Boltzmann equation in PET-MAD, on a structure that the potential relaxed and DFT didn't run on cadmium tin phosphide (No. 115), temperature: 300 finished: mean lattice thermal conductivity at 300 K by the Boltzmann equation in a learned potential = 20.98 W/(m K), lattice thermal conductivity in its best direction at 300 K by the Boltzmann equation in a learned potential = 21.40 W/(m K), lattice thermal conductivity in its worst direction at 300 K by the Boltzmann equation in a learned potential = 20.14 W/(m K), ratio of the best direction's lattice thermal conductivity to the worst's at 300 K by the Boltzmann equation in a learned potential = 1.06, mean lattice thermal conductivity with one isotope of each element at 300 K by the Boltzmann equation in a learned potential = 22.47 W/(m K), mean width of the phonons, as a share of their frequency, at 300 K by the Boltzmann equation in a learned potential = 0.45 % [expt.: CdSnP2 (chalcopyrite, I-42d): thermal conductivity 14 W/(m K) (300 K)]
r2SCAN run on Sr8AuGa2 (Cm) finished: net magnetic moment = 0.07 μB per atom
r2SCAN run on Hf6C5 (No. 12) finished: unscreened plasma energy of free electrons = 3.82 eV, least unscreened plasma energy over polarisations = 3.42 eV, lowest plasmon = 21.14 eV, sunlight absorbed by an opaque piece = 54 %, daylight through a 10 nm film = 30 %, width of hyperbolic range = 0.00 eV
HSE06 with spin–orbit coupling run on BaSbSe2F (No. 2), CB electrons finished: Seebeck coefficient at 300 K (doping 1e+18 per cm³) = -479 μV/K, Seebeck coefficient at 300 K (doping 1e+19 per cm³) = -281 μV/K, Seebeck coefficient at 300 K (doping 1e+20 per cm³) = -98 μV/K, Seebeck coefficient at 300 K (doping 1e+21 per cm³) = -43 μV/K
the RPA on formation and cohesion (on r2SCAN's orbitals) run on CaMg2Bi2 (No. 164) finished: formation energy by the RPA = -0.70 eV per atom, cohesive energy by the RPA = 2.57 eV per atom
r2SCAN run on Ta5Al4 (P63/mcm) finished: volume = 16.7 Å³ per atom
r2SCAN+rVV10 run on amorphous Ti0.91Ta0.09O2.045 (remark: a learned potential made the glass) finished: density = 4.43 g/cm³
r2SCAN shifted to the HSE06 gap run on Tl2AlPu3O12 (C2/m) finished: calculated onset above band gap = 0.10 eV, onset of direct absorption at 10 per μm = 2.54 eV, direct absorption at 589 nm = 0.00 per μm, efficiency of an ideal solar cell 0.5 μm thick by direct absorption = 12.3 %
r2SCAN run on Nb3Fe8Al (No. 156) finished: nearest neighbours (Fe–Fe) = 2.38 Å, nearest neighbours (Nb–Fe) = 2.78 Å, nearest neighbours (Fe–Al) = 2.80 Å
r2SCAN run on ordered Cu3Ta0.6Nb0.4S4 (No. 111) finished: shear modulus = 27.2 GPa, Young's modulus = 67.2 GPa, Poisson ratio = 0.24, density = 4.66 g/cm³, hydrostatic bulk modulus = 42.7 GPa, universal anisotropy index = 0.69
r2SCAN run on Mg4Pt3Zn (No. 139) finished: permittivity at 633 nm (ε1) = -15, permittivity at 633 nm (ε2) = 13
r2SCAN+rVV10 run on K3AlTe3 (No. 14) finished: electron density of states mass = 1.0 m_e, effective density of conduction states at 300 K = 2.7e+19 per cm³, distance to the next conduction band = 0.22 eV, hole mass = 1.9 m_e, hole density of states mass = 3.0 m_e, effective density of valence states at 300 K = 1.3e+20 per cm³